DFT results

Calculations on Al on Mg's site in CaAl2Si2-type BaMg2As2 [P-3m1] (in the growth that favours it most) with r²SCAN+rVV10 with HSE06 band edges yield an E_form at the VBM (q = +1) of -0.98 eV and an E_form at the VBM (q = 0) of 0.67 eV. Calculations on the O self-interstitial in Ge(SeO3)2 [P21/c] (under the most favorable growth conditions for the defect) with r²SCAN with HSE06 band edges (remark: further charges may be stable) yield an E_form at the VBM (q = +1) of 1.47 eV, an E_form at the VBM (q = 0) of 1.93 eV and an E_form at the VBM (q = -2) of 9.65 eV.